At the r2SCAN meta-GGA level, Sc5BS4 (space group I4/m) shows a unit cell volume of 345.6 Å³, a number of atoms in the cell of 20 and a volume per atom of 17.28 Å³.
According to DFT (PBE), IrInSe (space group Pmn2_1) has a volume of the unit cell of 122.3 Å³ and a number of atoms in the cell of 6.
At the MACE-MPA-0 (machine-learned potential) level, CoFeSi (space group Pnma) shows a cell volume V of 132.4 Å³, a number of formula units Z of 4 and a volume per atom of 11.03 Å³.
According to r2SCAN meta-GGA, ZrMoGe (space group P4/nmm) has a volume of the conventional unit cell of 106.0 Å³ and a number of formula units Z of 2.
According to r²SCAN+rVV10, Tl3NbSe4 (space group I-43m) has a volume of the conventional unit cell (Z = 2) of 485.3 Å³.
At the r2SCAN meta-GGA level, VAgCaO4 (space group P2_1/m) shows a unit cell volume (Z = 2) of 243.2 Å³ and a volume per atom of 17.37 Å³.
According to r2SCAN meta-GGA, ReCr5Si2 (space group P-4m2) has a unit cell volume of 96.80 Å³, a number of atoms in the cell of 8 and a volume per atom of 12.10 Å³.
According to r²SCAN+U, V2TiO4 (space group Fd-3m) has a unit cell volume (56 atoms) of 618.8 Å³.